{"compound": "Sc4Sb3Te", "space_group": "Cmmm", "method": "PET-OMat-S (machine-learned potential)", "unit cell volume (16 atoms) [Å³]": 408.7, "volume per atom [Å³]": 25.54}
{"compound": "Cu₂LiSi", "space_group": "No. 225", "method": "DFT-LDA", "conventional cell volume [Å³]": 178.8, "number of formula units Z": 4, "volume per atom [Å³]": 11.18}
{"compound": "NiPd", "space_group": "No. 166", "method": "MEAM (force field)", "cell volume (hexagonal axes) [Å³]": 79.11, "number of atoms in the cell": 6, "volume per atom [Å³]": 13.19}
{"compound": "TaCr2Co5", "space_group": "Cmmm", "method": "SOGGA", "volume of the conventional unit cell (16 atoms) [Å³]": 177.2}
{"compound": "ZnBeSiGeAs₄", "space_group": "No. 82", "method": "WC", "unit-cell volume (16 atoms) [Å³]": 329.3, "volume per atom [Å³]": 20.58}
{"compound": "Zr₂PbSnO₆", "space_group": "No. 25", "method": "DFT-LDA", "volume of the conventional unit cell [Å³]": 139.7, "number of atoms in the cell": 10}
{"compound": "VTl₃Cs₃I₈", "space_group": "No. 166", "method": "r²SCAN+U+rVV10", "cell volume V (hexagonal axes, Z = 3) [Å³]": 2228}
{"compound": "Zn₂HgBeS₄", "space_group": "No. 160", "method": "r2SCAN meta-GGA", "unit cell volume (hexagonal axes, 24 atoms) [Å³]": 472.4}